Computed values

Compound; Space group; Method; Remark; Result
zinc tin diphosphide; P-4m2, no. 115; MACE-MPA-0 (machine-learned potential); -; "conventional cell volume 93.47 Å³; number of formula units Z 1"
SrPt2In2; P2_1/m, no. 11; DFT (r2SCAN); -; unit cell volume (10 atoms) 234.4 Å³
ZrSn2S3Se3; P3m1, no. 156; HSE06+D3(BJ); -; "unit cell volume 207.8 Å³; number of atoms in the cell 9"
Ba2PtSe; R-3m, no. 166; DFT (r2SCAN); -; unit-cell volume (hexagonal axes, Z = 3) 416.6 Å³
Co2NiSi6; P-3m1, no. 164; DFT (r2SCAN); -; "unit cell volume 113.4 Å³; number of formula units Z 1"
KRbCrH5; Pmmm, no. 47; DFT-PBEsol; not the ground state; "cell volume V 132.0 Å³; number of formula units Z 1; volume per atom 16.50 Å³"
ordered Mg0.2Zn0.8O; P3m1, no. 156; DFT (r2SCAN); -; unit-cell volume (20 atoms) 236.8 Å³
Fe2CoPt; I4/mmm, no. 139; EAM (force field); -; "unit cell volume 95.17 Å³; number of atoms in the cell 8"